Q: What does r2SCAN with HSE06 band edges give for P-site C in Ba1 P2 Si2 (P42mc, no. 105)?
A: The ZPL energy for electron capture by the 0 charge state is 1.12 eV, the Franck–Condon relaxation energy on electron trapping by the 0 charge state is 0.39 eV, the mean phonon energy E_ph for capture of an electron by the 0 charge state is 31 meV, the lower limit on the Huang–Rhys factor for electron capture by a center of charge 0 is 12.6, the classical barrier for nonradiative electron capture in the 0 charge state is 0.35 eV and the PL band maximum ħω_max for radiative capture of a CBM electron in charge state 0 is 0.74 eV.